{"formula": "rhombohedral Cs₂TiW₃O₁₂", "sg": "R3̄m", "xc": "a fit to the RPA's screening (on r²SCAN's bands)", "screening parameter μ [Å⁻¹]": 1.29}
{"formula": "orthorhombic La₃Ga₃Ge", "sg": "Imm2", "xc": "r²SCAN", "saturation magnetic polarisation Js [T]": 0.068, "P(EF) [%]": 29}
{"formula": "YPd4CuZn2", "sg": "R-3m", "xc": "r²SCAN", "(ρλ)_max (worst transport axis) [×10⁻¹⁶ Ω m²]": 19.2}
{"formula": "tetragonal Ca₂Au₃Zn₄Sn", "sg": "P4̄m2", "xc": "r²SCAN", "λ_dip (reflectance) [nm]": 660, "reflectance at the dip [%]": 65}